Simulation summary

formula, symmetry, theory, result
Rb2Ce3O6, No. 12, r2SCAN, unit cell volume (Z = 2) 450.1 Å³
AcPt2In, No. 62, r2SCAN, unit cell volume 380.5 Å³; number of formula units Z 4
Zr2PSe2, No. 166, r2SCAN+rVV10, unit cell volume (hexagonal axes) 336.8 Å³; number of atoms in the cell 15
NaO3Cl, No. 11, vdW-DF-C09, unit cell volume 134.3 Å³; number of formula units Z 2